Computed values

[r²SCAN+U] terbium chromate(V) (space group #98): nearest-neighbour Cr–O distance = 1.69 angstrom, nearest-neighbour Tb–O distance = 2.32 angstrom
[r2SCAN] Th3PaAl8 (space group P6/mmm): volume = 23.1 Å³/atom
[r2SCAN] Cu₂Al₂Se₃S (space group #5) (remark: without LO-TO splitting): maximum zone-center phonon frequency (no LO-TO splitting) = 412 cm⁻¹
[r2SCAN] UO₂H₂ (space group #166): electron effective mass = 3.03 m0
[PBEsol, with HSE06's band energies] ordered W₀.₅Mo₀.₅S₂ (space group #187), carriers: holes: ρ_acoustic/ρ_total for holes, to the nearest 5% = 60 %, hole DOS effective mass from the HSE06 band structure = 0.68 m0
[PBEsol] Ti4CN3 (space group P2/m): density of states within about 0.2 eV of the Fermi energy = 0.345 states/eV per atom, arithmetic mean of the Voigt and Reuss shear moduli = 160.9 GPa, aggregate Young's modulus Y (VRH) = 406.1 GPa, Poisson's ratio (Voigt–Reuss–Hill average) = 0.262, speed of sound (longitudinal, polycrystalline) = 9.625 km s⁻¹, shear sound speed (polycrystalline) = 5.467 km s⁻¹
[r2SCAN] Mg₆Ag₅Al (space group #71): width of the hyperbolic region = 0.00 eV, mean imaginary dielectric constant ε₂ due to interband transitions at wavelengths of 800 to 2500 nm = 34
[r²SCAN+rVV10] a-(SiO₂)₀.₄₈₉(Nb₂O₅)₀.₂₃₇(Ta₂O₅)₀.₂₀₁(PbO)₀.₀₇₂ (remark: a learned potential made the glass): harmonic cV at 100 K = 0.174 J/g·K, harmonic cV at 150 K = 0.257 J/g·K, harmonic cV at 200 K = 0.321 J/g·K, harmonic cV at 250 K = 0.372 J/g·K, harmonic cV at 300 K = 0.412 J/g·K, harmonic cV at 400 K = 0.469 J/g·K
[r2SCAN] Nb4InGaB2 (space group P-6m2): D(EF) = 0.28 per eV per atom
[r²SCAN+SOC] YZnGe (space group #194) (remark: The undoped crystal's own electrons and holes change the coefficient by 10 μV/K or more up to 10²¹ per cm³ at 300 K, up to 10²¹ at 600 K and up to 10²¹ at 900 K, and the second set's often at heavier doping and lower temperature too. Those values, of which some even have their sign reversed, hang on the overlap, and on giving electrons and holes the same relaxation time. r2SCAN can close a real gap. HSE06 gives these bands no gap): 600 K thermoelectric power (TEP) without doping = -13 uV/K, 900 K thermoelectric power (TEP) without doping = -17 uV/K
[HSE06+SOC] NaAl(PO4)F (space group C2/c), holes: Seebeck coefficient at 300 K and a carrier concentration of 1e+18 cm⁻³ = 667 uV/K, Seebeck coefficient at 300 K and a carrier concentration of 1e+19 cm⁻³ = 469 uV/K, Seebeck coefficient at 300 K and a carrier concentration of 1e+20 cm⁻³ = 277 uV/K, Seebeck coefficient at 300 K and a carrier concentration of 1e+21 cm⁻³ = 122 uV/K
[r²SCAN+rVV10] a-SnO₂–In₂O₃–Ga₂O₃ (62.1 mol% SnO₂, 22.1 mol% In₂O₃, 15.9 mol% Ga₂O₃) (remark: a learned potential made the glass; this method failed its lab check; its conductivities tend to be low): thermal conductivity at 100 K from Allen-Feldman theory = 0.440 W m⁻¹ K⁻¹, thermal conductivity at 150 K from Allen-Feldman theory = 0.584 W m⁻¹ K⁻¹, thermal conductivity at 200 K from Allen-Feldman theory = 0.685 W m⁻¹ K⁻¹, thermal conductivity at 250 K from Allen-Feldman theory = 0.756 W m⁻¹ K⁻¹, thermal conductivity at 400 K from Allen-Feldman theory = 0.868 W m⁻¹ K⁻¹, thermal conductivity at 500 K from Allen-Feldman theory = 0.902 W m⁻¹ K⁻¹
[r2SCAN] Sc2AgGe2 (space group P4/mbm): principal component of the electric field gradient at the germanium site = -10.9 ×10²¹ V/m², EFG asymmetry (Ge) = 0.18, abs(CQ) for Ge = 51.4 MHz, position of the highest-frequency peak in the germanium NQR spectrum = 8.55 MHz
[r2SCAN] (100)-oriented Sc₄C₃ surface (space group #220), terminated by half a plane of C over 2 Sc: surface energy = 1.90 J m⁻²
[TM] NbV₂S₃ (space group #155): volume = 13.9 Å³/atom
[HSE06] K₃LuSi₂O₇ (space group #194): calculated min. direct gap = 5.21 eV, calculated fundamental gap including spin–orbit effects = 5.21 eV
[r2SCAN] Ta₄Nb₃Cr (space group #123): volume = 17.3 Å³/atom
[r²SCAN+rVV10] CsLaTe₄ (space group #125): average volume of cesium atoms by Bader partitioning = 41.0 Å^3, average volume of lanthanum atoms by Bader partitioning = 23.0 Å^3, average volume of tellurium atoms by Bader partitioning = 41.9 Å^3
[r²SCAN+U] CaFe2O4-type NaMn₂O₄: energy above the hull (EAH) = 0.0 meV per atom, ρ_calc = 4.61 g/cm^3
[r²SCAN+rVV10] GeTeSe (space group P21/m): bulk elastic modulus = 26 GPa
[HSE06] (001)-oriented potassium tetrahydridoborate surface (space group #137), slab thickness = 16.3 Å: VBM depth below vacuum = 7.56 eV
[r²SCAN+SOC] KTlSb₂O₄ (space group #5): spin-orbit-induced spin splitting in the valence band = 14 meV, conduction-band spin splitting Δc = 110 meV, CB spin-splitting coefficient α = 0.47 eV Å
[r²SCAN+U] NH4MnF3 (space group Pnma): hole effective mass along a = 5.6 m0, hole effective mass along c = 6.2 m0
[r2SCAN] Ca₂Au₃Zn (space group #8): C46 = 2.0 GPa
[r²SCAN+SOC] Ag2GeSe2S (space group Cmc21) (remark: The undoped crystal's own electrons and holes change the coefficient by 10 μV/K or more up to 10¹⁸ per cm³ at 600 K and up to 10¹⁹ at 900 K, and the second set's often at heavier doping and lower temperature too. Those values, of which some even have their sign reversed, hang on the gap, and on giving electrons and holes the same relaxation time. r2SCAN usually makes a gap too narrow. HSE06 gives these bands a gap of 1.05 eV): undoped c-axis Seebeck coefficient at 300 K = -739 uV/K, undoped c-axis Seebeck coefficient at 600 K = -388 uV/K, undoped c-axis Seebeck coefficient at 900 K = -267 uV/K
[r2SCAN] Rb₃NiO₂ (space group #92): volume = 23.9 Å³/atom
[HSE06+SOC] BaHfF6 (space group Cmme), electrons: Seebeck coefficient at 900 K and a carrier concentration of 1e+18 cm⁻³ = -794 uV/K, Seebeck coefficient at 900 K and a carrier concentration of 1e+19 cm⁻³ = -596 uV/K, Seebeck coefficient at 900 K and a carrier concentration of 1e+20 cm⁻³ = -399 uV/K, Seebeck coefficient at 900 K and a carrier concentration of 1e+21 cm⁻³ = -214 uV/K
[r2SCAN] NiCr3S6 (space group R-3), at 600 K (remark: metallic, and in good metals electrons carry most of the heat; the lattice part leaves out scattering by electrons, so may be too high): κL,a = 3.0 W m⁻¹ K⁻¹, phonon thermal conductivity along b = 3.0 W m⁻¹ K⁻¹, lattice part of the thermal conductivity along c = 1.4 W m⁻¹ K⁻¹
[r2SCAN] Ge₇Si₄C (space group #8), neutral Si-on-Ge antisite (site 5 of 7), vs. pure elements, 36 atoms/cell: formation energy = -0.09 eV
[r2SCAN] Hf3Ru2Pd (space group P4/mmm), (110) surface, 9.0 Å film: work function φ = 4.25 eV
[r2SCAN] MgZn₆S₆Se (space group #160), +1% (0001) biaxial strain: volume = 20.7 Å³/atom
[r2SCAN] ε-Cu₃Sn (space group #59), Ga in dilute solid solution (remark: it replaces Sn): enthalpy of solution at saturation = 0.08 eV, misfit volume ΔV = -7.0 Å³ per solute atom